First-principles data

MnAu2 (I4/mmm) by vdW-DF-cx → unit-cell volume (6 atoms) 96.91 Å³, volume per atom 16.15 Å³
BaAg8 (Cmcm) by r2SCAN meta-GGA → unit-cell volume (36 atoms) 808.2 Å³